K2ReI2Br4 (C2/m, no. 12); r2SCAN+rVV10; ΔE_hull 8 meV per atom; E_coh 3.12 eV atom⁻¹; mass density 4.63 g/cc; formation energy E_f calculated with spin–orbit coupling (SOC) -1.029 eV atom⁻¹
ZrTiS6 (Pm, no. 6); r2SCAN+rVV10; ΔE_hull 17 meV per atom; E_coh 4.95 eV atom⁻¹; mass density 3.48 g/cc
Sr6Ag2O (P2_1/c, no. 14); r²SCAN; ΔE_hull 59 meV per atom; E_coh 2.88 eV atom⁻¹; mass density 4.05 g/cc
Sr6Co(CN2)2N3 (P2_12_12, no. 18); r²SCAN; ΔE_hull 0.0 meV per atom; E_coh 4.88 eV atom⁻¹; mass density 4.23 g/cc